| Formula | Space group | Functional | Result |
|---|---|---|---|
| alpha-B$_{2}$Mo | P6/mmm | r2SCAN meta-GGA | cell volume V (Z = 1) 26.20 Å³ |
| BaPd2SnSb | P4/nmm | PET-MAD-S 1.6 (machine-learned potential) | volume of the unit cell (10 atoms) 244.2 Å³; volume per atom 24.42 Å³ |
| NY | P$\bar{6}$m2 | DFT (PBEsol) | volume of the conventional unit cell 28.75 Å³; number of atoms in the cell 2 |
| SnSiGe2Se8 | C2 | DFT (PBEsol) | volume of the conventional unit cell 661.9 Å³; number of formula units Z 2 |